Calculated properties

1. gallium-III (space group I4/mmm, tetragonal): TM unit cell volume 33.98 Å³, number of atoms in the cell 2
2. Ti2Re (space group I4/mmm): r2SCAN unit-cell volume (Z = 2) 96.24 Å³
3. AgMnSnS4 (space group Imma, orthorhombic): r2SCAN unit-cell volume 587.4 Å³, number of atoms in the cell 28
4. Suzuki phase Li6MgBr8: r2SCAN unit-cell volume 1321 Å³, number of formula units Z 4
5. WMoTeSe2S (space group P3m1): r2SCAN+rVV10 cell volume 253.4 Å³, number of formula units Z 2
6. La4Al3InSe8 (space group Cm): r2SCAN unit cell volume 814.6 Å³, number of atoms in the cell 32
7. AgAlTe2 (silver aluminum telluride) (space group I-42d, tetragonal): PBEsol cell volume V (16 atoms) 476.6 Å³, volume per atom 29.79 Å³
8. anatase titanium dioxide (space group I4_1/amd, tetragonal): PBEsol cell volume V (12 atoms) 136.2 Å³
9. Ga5Al3P8 (space group Amm2, orthorhombic): MACE-MPA-0 (machine-learned potential) unit cell volume 666.9 Å³, number of atoms in the cell 32
10. hexagonal gallium phosphide: PBEsol unit-cell volume (4 atoms) 80.25 Å³
11. Rb9Pt2C4I5 (space group C2/m, monoclinic): r2SCAN+rVV10 volume of the conventional unit cell (40 atoms) 1549 Å³
12. Ti4RuFe3 (space group P4/mmm, tetragonal): r2SCAN+rVV10 conventional cell volume 104.4 Å³, number of atoms in the cell 8
13. ScTaMnCo3 (space group R3m, rhombohedral): r2SCAN conventional cell volume (hexagonal axes) 243.5 Å³, number of atoms in the cell 18
14. Ag3AuIn (space group Pnma, orthorhombic): r2SCAN unit cell volume 365.6 Å³, number of atoms in the cell 20
15. AlBiSe2 (space group C2/c, monoclinic): MACE-MPA-0 (machine-learned potential) unit cell volume (Z = 4) 411.4 Å³
16. GeC (germanium carbide) (space group P3m1, trigonal): r2SCAN cell volume V 119.3 Å³, number of formula units Z 5, volume per atom 11.93 Å³
17. Mg2GdLi (space group I4/mmm, tetragonal): PBEsol+U conventional cell volume (8 atoms) 191.8 Å³
18. Pr2PdAs2 (space group P63/mmc): r2SCAN cell volume V 244.7 Å³, number of atoms in the cell 10
19. RbTlHfSe3 (space group P2_1/m, monoclinic): r2SCAN+rVV10 unit-cell volume 349.2 Å³, number of formula units Z 2
20. Mg2IrH3 (space group Cmmm): r2SCAN volume of the conventional unit cell (24 atoms) 266.9 Å³, volume per atom 11.12 Å³
21. Yb2MoN4 (space group P21212): r2SCAN cell volume (Z = 2) 177.9 Å³
22. Sb3O4Br (space group P4/mmm, tetragonal): r2SCAN unit cell volume 132.8 Å³, number of formula units Z 1, volume per atom 16.60 Å³
23. FeCr7N16 (space group P-6m2): r2SCAN volume of the conventional unit cell 188.2 Å³, number of atoms in the cell 24, volume per atom 7.840 Å³
24. TiNiGa (space group I4mm, tetragonal): HSE06 cell volume (Z = 2) 81.32 Å³